DFT results

Calculations on a vacant Se site in Bi3InSn2Se8 in C2/m (crystallographic site 4i, (x, y, z) = (0.12, 0, 0.46)) with DD-RSH-CAM (remark: further charges may be stable) yield a transition level above valence band (+2/+1) of 0.60 eV, a transition level below conduction band (+2/+1) of 0.00 eV, a transition level above valence band (+1/0) of 0.60 eV and a transition level below conduction band (+1/0) of 0.00 eV.